* In2SiTe in I-42d, #122, (102) surface plane: r²SCAN+rVV10 surface energy γ 0.67 J m-2
* Nb5WOs2 in P-4m2, #115, (100) surface plane: DFT-r2SCAN surface energy γ 2.91 J m-2